| Formula | Space group | Functional | Remark | Density of states within about 0.2 eV of the Fermi level [states/eV per atom] | Spin polarisation near the Fermi level [%] | Largest spin moment on one atom [μB] |
|---|---|---|---|---|---|---|
| tetragonal Mn2Pt3 | I4/mmm, #139 | WC | not the ground state | 0.746 | 23.68 | 3.751 |